Crystal  Space group  System  Theory  Result
diamond cubic Si  -  complex formed by a bismuth substitutional and nitrogen at an interstitial site  r²SCAN  Eb for (Bi(Si)-N(i))^{2+} formed from Bi(Si)^{+} + N(i)^{+} (> 0 is attractive) 0.21 eV; Eb for (Bi(Si)-N(i))^{+} formed from Bi(Si)^{+} + N(i)^{0} (> 0 is attractive) 0.53 eV; Eb for (Bi(Si)-N(i))^{0} formed from Bi(Si)^{+} + N(i)^{-} (> 0 is attractive) 0.96 eV
Mn4GaGeC2  P-6m2  neutral C vacancy, C-rich  r²SCAN  E_f (unrelaxed) 0.49 eV; variation of the total magnetic moment 3.5 Bohr magnetons